At the SevenNet-l3i5 (machine-learned potential) level, PdNiCo₂Sn₄ intermetallic [P3̄m1] shows a unit-cell volume (8 atoms) of 145.2 Å³.